- AlFeHfMo (space group P4mm): PBEsol (remark: another spin order may be lower) magnetic moment 0.89 μB/formula unit
- Os<sub>3</sub>ReHf<sub>4</sub> (space group Im-3m): BEEF-vdW magnetic moment 0.00 μB/formula unit